Calculated properties

At the DFT-r2SCAN level, tetragonal DyRh2Ge2 (I4/mmm) shows a bulk elastic modulus of 148 GPa.
At the PET-OMat-S (machine-learned potential) level, V<sub>2</sub>Ni<sub>5</sub>Pd (I4/mmm) shows a bulk elastic modulus of 198 GPa.
At the DFT-r2SCAN level, SrCa<sub>11</sub> (P4/mmm) shows a bulk elastic modulus of 17 GPa.
At the DFT-r2SCAN level, Sc2GaS4 (Fd-3m) shows a bulk elastic modulus of 76 GPa.
According to DFT-r2SCAN, ScNb<sub>2</sub>C<sub>3</sub> (Pnma) has a bulk elastic modulus of 266 GPa.
According to DFT-r2SCAN, Ca3Ni6Sn5 (Immm) has a bulk elastic modulus of 82 GPa.
According to DFT-r2SCAN, Ba<sub>4</sub>Ag<sub>3</sub>Au (Pm) has a bulk elastic modulus of 26 GPa.
According to DFT-r2SCAN, Mg5Zr4 (I4/mmm) has a bulk elastic modulus of 61 GPa.
According to DFT-r2SCAN, Sc<sub>2</sub>GeTe<sub>4</sub> (C2/m) has a bulk elastic modulus of 41 GPa.
According to DFT-PBEsol, Zr<sub>2</sub>Mo<sub>3</sub>Tc<sub>4</sub>Pb (P4/mmm) has a bulk elastic modulus of 186 GPa.
According to DFT-r2SCAN, ScCoNiSi2 (I-4m2) has a bulk elastic modulus of 155 GPa.
At the r2SCAN+rVV10 level, magnesium tetraphosphide (MgP<sub>4</sub>) (P2<sub>1</sub>/c) shows a bulk elastic modulus of 66 GPa.
According to DFT-r2SCAN, NdCoAl<sub>4</sub> (Pmma) has a bulk elastic modulus of 98 GPa.
According to DFT-r2SCAN, Ti<sub>2</sub>Ni<sub>2</sub>GaBi (I-42d) has a bulk elastic modulus of 131 GPa.
At the DFT-PBEsol level, LaHg<sub>2</sub>Bi (P4/mmm) shows a bulk elastic modulus of 58 GPa.
At the r2SCAN+U level, colquiriite-type LiCaNiF<sub>6</sub> shows a bulk elastic modulus of 71 GPa.
According to r2SCAN+rVV10, Bi<sub>7</sub>Se<sub>11</sub> (R-3m) has a bulk elastic modulus of 35 GPa.
At the DFT-r2SCAN level, Sc<sub>6</sub>Ni<sub>2</sub>Cu (Immm) shows a bulk elastic modulus of 79 GPa.
At the DFT-r2SCAN level, Y<sub>2</sub>Co<sub>3</sub>Ga (P6<sub>3</sub>/mmc) shows a bulk elastic modulus of 101 GPa.
According to DFT-r2SCAN, La<sub>2</sub>MgPtO<sub>6</sub> (P2<sub>1</sub>/c) has a bulk elastic modulus of 158 GPa.
According to r2SCAN+rVV10, Tl<sub>2</sub>Zn<sub>3</sub>F<sub>8</sub> (R-3m) has a bulk elastic modulus of 42 GPa.
According to DFT-r2SCAN, platinum ditelluride (PtTe<sub>2</sub>) (P-3m1) has a bulk elastic modulus of 41 GPa.
According to r2SCAN+rVV10, SrAu<sub>2</sub>SnSe<sub>4</sub> (I222) has a bulk elastic modulus of 31 GPa.
At the DFT-PBEsol level, Sc<sub>3</sub>B<sub>4</sub> (Immm) shows a bulk elastic modulus of 135 GPa.